Computed values

mBEEF run on Cd4IrAuIn2 [P-6m2] finished: enthalpy of formation = -0.13 eV/atom
vdW-DF3-opt2 run on Ir1 Na1 S2 [P-3m1, #164], (10-10)-oriented surface, slab thickness = 6.3 Å finished: surface energy σ = 0.98 J/m2
r²SCAN run on Co1 Er2 Ga3 [P63/mmc, #194] (remark: 4f moments left out) finished: net magnetic moment μ = 0.00 μB per atom
r2SCAN+rVV10 run on orthorhombic SiAs2 [Pbam] finished: r2SCAN-BTE κl ∥ a at 300 K = 5.43 W/(m K), lattice thermal cond. κ_latt ∥ b (T = 300 K, r2SCAN, Boltzmann eq.) = 1.76 W/(m K), κL along c at 300 K (r2SCAN-BTE) = 42.77 W/(m K), phonon MFP at 50% of cumulative κL at 300 K from the Boltzmann transport equation with r2SCAN = 87.2 nm, isotropic average of the lattice thermal conductivity tensor at 300 K without isotopic disorder (phonon Boltzmann equation, r2SCAN meta-GGA) = 16.84 W/(m K), τ_4ph⁻¹/τ_tot⁻¹ for heat-carrying modes (r2SCAN-BTE, T = 300 K) = 7.0 %
r2SCAN+rVV10 run on Si3Ge(112) [diamond structure (110)]/SrN2O6(110) interface, fit 2 finished: work of separation W_sep = 0.916 J/m2, shortest distance across the interface = 1.59 Å, interface dipole barrier = 0.849 eV
GGA-PBEsol run on Co1 Rh5 [P4/mmm, #123], uniaxial [001] strain of -2% finished: density of electronic states g(E) within roughly 0.4 eV on either side of the Fermi level = 1.381 states/eV per atom, maximum local spin moment = 1.574 Bohr magnetons, strain energy Es = 4.674 meV per atom, uniaxial tensile stress (negative in compression) = -5.595 GPa
r²SCAN run on Zr-Cu-Ni metallic glass (26 at.% Cu and 16 at.% Ni, balance Zr) (remark: a learned potential made the glass) finished: density = 7.225 g/cm3, mean coordination = 12.127, average bond distance = 2.946 Å, per-atom formation energy = -0.110 eV/atom
r²SCAN run on Hf1 Ir2 Mg1 [Fm-3m, #225] finished: ε1 at 633 nm = -11, imaginary part of the relative permittivity at 633 nm = 16